Simulation summary

r2SCAN+rVV10 with HSE06 band edges gives 1L antimonene/IrTe₂ (remark: this method failed a lab check: a barrier's change between two contacts, against spectra) a Schottky barrier Φn of 0.942 eV. r2SCAN+rVV10 with HSE06 band edges gives the corundum-type In₂O₃(112̄0)/In(101) interface a Schottky barrier Φn of -0.68 eV.